DFT results

crystal & symmetry & functional & result \\
\hline
K8SrCdW4ReO20(AsO4) & P1 & HSE06 hybrid DFT & unit cell volume (40 atoms) 779.6 Å³ \\
A15 Nb3Al & - & GGA-PBEsol & unit cell volume 135.8 Å³; number of atoms in the cell 8; volume per atom 16.97 Å³ \\
Co21NiPt2 & Immm & SevenNet-0 (machine-learned potential) & unit cell volume (48 atoms) 543.0 Å³ \\
Mn7Co & R-3m & MEAM (force field) & unit cell volume (hexagonal axes, 24 atoms) 291.6 Å³; volume per atom 12.15 Å³ \\
ZrScB4 & P6/mmm & r2SCAN meta-GGA & unit cell volume (6 atoms) 61.03 Å³; volume per atom 10.17 Å³ \\
Al & I4/mmm & DFT-LDA & unit cell volume (2 atoms) 31.66 Å³; volume per atom 15.83 Å³ \\
TaNbN2 & P4/mmm & GGA-PBE & unit cell volume (4 atoms) 42.79 Å³ \\
MgHgF4 & P4/mmm & HSE06 hybrid DFT & unit cell volume 73.44 Å³; number of formula units Z 1 \\
TiTaNi2Al4 & Pmm2 & GGA-PBEsol & unit cell volume 113.5 Å³; number of atoms in the cell 8; volume per atom 14.18 Å³ \\
Mo4AlC2As & P-6m2 & r2SCAN meta-GGA & unit cell volume 106.9 Å³; number of atoms in the cell 8; volume per atom 13.36 Å³ \\
Fe3PtNi4 & P-1 & MACE-MPA-0 (machine-learned potential) & unit cell volume 95.81 Å³; number of formula units Z 1 \\
SnGe4STe4 & R3m & PET-OMat-S (machine-learned potential) & unit cell volume (hexagonal axes, 30 atoms) 837.1 Å³ \\
Ag3Cu3Sn2 & Pm & PET-OMat-S (machine-learned potential) & unit cell volume 136.9 Å³; number of atoms in the cell 8 \\
YAuGe & P63mc & LAK & unit cell volume (Z = 2) 130.5 Å³ \\
Au2Hf2O5 & C2/m & r2SCAN meta-GGA & unit cell volume (Z = 16) 2025 Å³ \\
TaWS4 & Cm & PBE+D3(BJ) & unit cell volume 214.6 Å³; number of atoms in the cell 12 \\